First-principles data

Calculations on AsAl₃N₃Sb (space group Cm) with GGA-PBEsol yield a unit-cell volume (16 atoms) of 301.5 Å³. Calculations on Y₂Hf₃TiIr₄ (space group C222) with PET-OMat-S (machine-learned potential) yield a conventional cell volume of 425.3 Å³, a number of formula units Z of 2 and a volume per atom of 21.27 Å³. Calculations on cubic BaSnO₃ with r²SCAN yield a unit cell volume (Z = 1) of 70.60 Å³. Calculations on Li4ZnReO6 (space group C2) with r²SCAN yield a cell volume V of 217.0 Å³ and a number of formula units Z of 2. With r²SCANh, we obtain for Ti₁₅TeO₃₂ (space group Fmm2) a unit cell volume (Z = 4) of 2016 Å³. With PET-OMAD-S (machine-learned potential), we obtain for Ag₅Al₂ (space group C2/c) a unit cell volume (Z = 4) of 452.5 Å³ and a volume per atom of 16.16 Å³. Calculations on CsNbI₆ (space group R3̄m) with PET-MAD-S 1.6 (machine-learned potential) yield a cell volume V (hexagonal axes, 24 atoms) of 1155 Å³. Calculations on ScZrNi₂Sn₂ (space group R3m) with r²SCAN yield a cell volume V (hexagonal axes, Z = 3) of 345.1 Å³. Calculations on A15 Cr₃Si with optB86b-vdW yield a unit-cell volume of 90.48 Å³ and a number of atoms in the cell of 8. With r²SCAN, we obtain for SrRh₂Se₄ (space group Pmmn) a volume of the unit cell (Z = 4) of 677.9 Å³ and a volume per atom of 24.21 Å³. With GGA-PBEsol, we obtain for TaN (space group P6₃/mmc) a unit-cell volume of 41.74 Å³, a number of formula units Z of 2 and a volume per atom of 10.44 Å³. With GGA-PBEsol, we obtain for GaIn₃N₄ (space group Pm) a unit cell volume of 115.1 Å³, a number of formula units Z of 1 and a volume per atom of 14.39 Å³. Calculations on BaCuSeS (space group Cmce) with r²SCAN yield a conventional cell volume (32 atoms) of 746.6 Å³ and a volume per atom of 23.33 Å³. Calculations on CaDyScO4 (space group Pnma) with r²SCAN yield a unit cell volume of 350.0 Å³, a number of formula units Z of 4 and a volume per atom of 12.50 Å³. Calculations on LuMn2O6 (space group P-31m) with r²SCAN yield a unit-cell volume of 97.21 Å³, a number of formula units Z of 1 and a volume per atom of 10.80 Å³. Calculations on Rb₂Sr(TeO₃)₂ (space group P3̄) with r²SCAN yield a conventional cell volume of 269.5 Å³ and a number of atoms in the cell of 11. Calculations on L12 FePd₃ (space group Pm3̄m) with GGA-PBEsol yield a volume of the conventional unit cell (4 atoms) of 56.27 Å³. With r²SCAN+U, we obtain for Nb₂VO₅ (space group P1) a cell volume of 186.2 Å³, a number of atoms in the cell of 16 and a volume per atom of 11.64 Å³. With PET-MAD-S 1.6 (machine-learned potential), we obtain for Sn₄SSeTe₂ (space group P2/m) a volume of the unit cell of 233.4 Å³ and a number of formula units Z of 1. Calculations on MgHg5Se4Te2 (space group P3m1) with DFT-LDA yield a cell volume V of 354.9 Å³ and a number of formula units Z of 1. Calculations on NbMoCo₅Al (space group Amm2) with r²SCAN+rVV10 yield a volume of the unit cell (16 atoms) of 189.6 Å³. Calculations on MgScPdNi (space group F4̄3m) with GGA-PBEsol yield a unit cell volume of 249.1 Å³, a number of atoms in the cell of 16 and a volume per atom of 15.57 Å³. Calculations on CdAl (space group Fd3̄m) with PET-MAD-S 1.6 (machine-learned potential) yield a unit cell volume (Z = 8) of 312.0 Å³. Calculations on MnPtNi₂ (space group I4̄m2) with SevenNet-0 (machine-learned potential) (remark: not the ground state) yield a unit-cell volume of 101.6 Å³, a number of formula units Z of 2 and a volume per atom of 12.70 Å³.